Crystal & Symmetry & System & Theory & Remark & Result \\
\hline
orthorhombic GeO & P212121, No. 19 & - & r2SCAN meta-GGA & - & first-neighbor distance r(Ge–O) 1.89 Å \\
CaCu3O4 & Pm-3n & (111) surface, ending in half a plane of Ca over Cu3O4 & r2SCAN meta-GGA & - & mean in-plane tensile surface stress 1.1 N/m \\
hexagonal HoIrSn & P-62m, No. 189 & - & r2SCAN meta-GGA & - & intraband plasma frequency Ωp 3.5 eV; r.m.s. band velocity at the Fermi level 0.37 ×10⁶ m/s; N(EF) for both spins 0.73 per eV per atom; electron–phonon coupling constant λ 0.72; transport EPC parameter 0.78; λtr-weighted median phonon energy 10 meV \\
fcc Ni (111)/rhombohedral CaCO3 (0001) junction & - & - & r²SCAN+rVV10 & this method failed a lab check: work of separation & work per unit area to separate the interface into two free surfaces 0.825 J m-2 \\
CNAS (Ca3Al3NbSi2O14) & - & Pr substituting for Ca (PrCa) & r²SCAN with HSE06 band edges & further charges may be stable & E_ZPL (hole capture, initial charge 0) 4.24 eV; structural relaxation energy after a defect of charge 0 captures a hole 1.20 eV; average phonon energy for hole capture in charge state 0 72 meV; Huang–Rhys factor S (lower bound, hole capture, q = 0) 16.7; classical nonradiative hole-trapping barrier (defect charge 0 before capture) 1.94 eV; PL band maximum ħω_max for radiative capture of a VBM hole in charge state 0 3.04 eV \\
tetragonal U2RuGa8 & P4/mmm, No. 123 & under uniaxial strain of +1.6% in the [001] direction & GGA-PBEsol & not the ground state; doubtful & maximum atom-resolved spin moment 1.571 Bohr magnetons \\
orthorhombic ordered Cs0.6Li0.4Cl & Imm2, No. 44 & - & r²SCAN+rVV10 & - & mass density 3.44 g/cm³; ΔE vs. competing phases -2 meV per atom; atomization energy per atom 3.47 eV atom⁻¹ \\
Sc3AgZn8 & R3m & - & r2SCAN meta-GGA & - & DOS at the Fermi level 0.47 per eV per atom \\